{"compound": "amorphous Ga2O3–In2O3–GeO2–SnO2 (32 mol% Ga2O3, 24.2 mol% In2O3, 23.4 mol% GeO2, 20.3 mol% SnO2)", "method": "r²SCAN+rVV10", "remark": "a learned potential made the glass", "amorphous limit of thermal conductivity (Cahill–Pohl) at 300 K [W m⁻¹ K⁻¹]": 0.96, "Cahill-Pohl minimum thermal conductivity at high temperature [W m⁻¹ K⁻¹]": 1.1, "longitudinal wave velocity [km s⁻¹]": 5.15, "vT [km s⁻¹]": 2.61}
{"compound": "amorphous HfO2–Al2O3–ZrO2 (61.9 mol% HfO2, 19 mol% Al2O3, 19 mol% ZrO2)", "method": "r²SCAN+rVV10", "remark": "a learned potential made the glass", "amorphous limit of thermal conductivity (Cahill–Pohl) at 300 K [W m⁻¹ K⁻¹]": 1.0, "Cahill-Pohl minimum thermal conductivity at high temperature [W m⁻¹ K⁻¹]": 1.2, "longitudinal wave velocity [km s⁻¹]": 5.35, "vT [km s⁻¹]": 2.78}
{"compound": "amorphous Te56Ge33In11", "method": "r²SCAN+rVV10", "remark": "a learned potential made the glass; its conductivities tend to be high", "amorphous limit of thermal conductivity (Cahill–Pohl) at 300 K [W m⁻¹ K⁻¹]": 0.29, "Cahill-Pohl minimum thermal conductivity at high temperature [W m⁻¹ K⁻¹]": 0.30, "longitudinal wave velocity [km s⁻¹]": 2.53, "vT [km s⁻¹]": 1.42}
{"compound": "amorphous Ge35Te35Sn15Se15", "method": "r²SCAN+rVV10", "remark": "a learned potential made the glass; its conductivities tend to be high", "amorphous limit of thermal conductivity (Cahill–Pohl) at 300 K [W m⁻¹ K⁻¹]": 0.32, "Cahill-Pohl minimum thermal conductivity at high temperature [W m⁻¹ K⁻¹]": 0.32, "longitudinal wave velocity [km s⁻¹]": 2.65, "vT [km s⁻¹]": 1.47}